formula & space group & functional & result \\
\hline
Ru4SnSi3 & R3 & MACE-MPA-0 (machine-learned potential) & volume of the conventional unit cell (hexagonal axes) 345.7 Å³; number of formula units Z 3 \\
BaCa4S5 & C2/m & r2SCANh & volume of the conventional unit cell 501.4 Å³; number of atoms in the cell 20 \\
MnRh5Zn2 & I4/mmm & r2SCAN meta-GGA & volume of the conventional unit cell (Z = 2) 217.1 Å³; volume per atom 13.57 Å³ \\
In3GaN3Sb & Pm & PET-OMAD-S (machine-learned potential) & volume of the conventional unit cell (Z = 1) 150.7 Å³; volume per atom 18.84 Å³ \\
Li3Sn & Fm-3m & OFR2 & volume of the conventional unit cell 276.6 Å³; number of formula units Z 4; volume per atom 17.29 Å³ \\
GaAlAsSb & Pmc21 & r2SCAN meta-GGA & volume of the conventional unit cell 207.1 Å³; number of formula units Z 2 \\
SrGeF6 & Fm-3m & TM & volume of the conventional unit cell (Z = 4) 600.2 Å³; volume per atom 18.76 Å³ \\
phenacite-type Ge3N4 & - & r2SCAN-L & volume of the conventional unit cell 174.2 Å³; number of formula units Z 2 \\
Zn3Hg3Se5Te & P3m1 & Stillinger-Weber (force field) & volume of the conventional unit cell (12 atoms) 312.6 Å³ \\
InI & Pm-3m & TPSS & volume of the conventional unit cell 72.67 Å³; number of atoms in the cell 2; volume per atom 36.34 Å³ \\
SrCrAlO4 & C2 & PBE+U & volume of the conventional unit cell 423.9 Å³; number of atoms in the cell 28 \\
Sr3YB24 & Pmmm & r2SCAN meta-GGA & volume of the conventional unit cell 287.8 Å³; number of formula units Z 1 \\
AgZn2GaS4 & I-42m & PET-OMat-S (machine-learned potential) & volume of the conventional unit cell (16 atoms) 337.9 Å³ \\
Y2Zn16In & R3m & r2SCAN meta-GGA & volume of the conventional unit cell (hexagonal axes) 906.3 Å³; number of formula units Z 3; volume per atom 15.90 Å³ \\
Ga2Al3PSb3As & C2 & HSE06 hybrid DFT & volume of the conventional unit cell 1037 Å³; number of formula units Z 4 \\
BaCaN12 & Pm & GGA-PBEsol & volume of the conventional unit cell 200.3 Å³; number of formula units Z 1; volume per atom 14.30 Å³ \\
Li6CS & P-6m2 & SevenNet-l3i5 (machine-learned potential) & volume of the conventional unit cell 102.6 Å³; number of atoms in the cell 8 \\
NaLi3Pt2Bi2 & Amm2 & r2SCAN meta-GGA & volume of the conventional unit cell 580.5 Å³; number of atoms in the cell 32 \\
L12 Pt3Ag & Pm-3m & optB86b-vdW & volume of the conventional unit cell (4 atoms) 62.61 Å³ \\
BaMg2Bi2 & I4/mmm & MS2 & volume of the conventional unit cell 319.3 Å³; number of atoms in the cell 10 \\
Nb3TiCN2 & Imm2 & HISS & volume of the conventional unit cell (Z = 2) 161.9 Å³; volume per atom 11.56 Å³ \\
LiCaAuSb & F-43m & r2SCAN meta-GGA & volume of the conventional unit cell (Z = 4) 345.9 Å³; volume per atom 21.62 Å³ \\
MnSe & Pm-3n & r2SCAN meta-GGA & volume of the conventional unit cell (Z = 8) 351.4 Å³ \\
C6H5N3 & Pna21 & r2SCAN meta-GGA & volume of the conventional unit cell (Z = 4) 600.9 Å³ \\